Simulation summary

MgNi4S6 [R-3] by MACE-MPA-0 (machine-learned potential) -> volume of the conventional unit cell (hexagonal axes) 495.5 Å³, number of formula units Z 3
In5AlP6 [P-4m2] by GFN1-xTB (tight binding) -> unit cell volume (Z = 1) 307.1 Å³